Simulation summary

We ran PBE on Hf2W2AlC3 [P-3m1] and found that its unit cell volume (16 atoms) is 213.8 Å³.
When WPd4Au [Pmmm] is calculated with r2SCAN, the unit cell volume (Z = 1) is 91.80 Å³.
When Sn3PbHgSe5 [No. 8] is calculated with PBEsol (remark: doubtful: the cells may differ in a second way, such as a distortion that only some of them made, so their differences needn't come from the stated change), the conventional cell volume is 522.9 Å³ and the number of atoms in the cell is 20.
When RbCu2Cl3 [Cmcm] is calculated with r²SCAN+rVV10, the cell volume V (24 atoms) is 565.2 Å³ and the volume per atom is 23.55 Å³.
We ran vdW-DF3-opt1 on BeZn5S3Te3 [No. 156] and found that its unit cell volume (Z = 1) is 272.2 Å³.
When Tl4BiF7 [No. 12] is calculated with r²SCAN+rVV10, the unit cell volume is 489.1 Å³ and the number of atoms in the cell is 24.
When NaO2Br [No. 15] is calculated with MACE-MPA-0 (machine-learned potential), the unit cell volume (Z = 4) is 268.8 Å³ and the volume per atom is 16.80 Å³.
We ran r2SCAN on Tb12P3Se10 [No. 166] and found that its cell volume V (hexagonal axes, Z = 3) is 1868 Å³.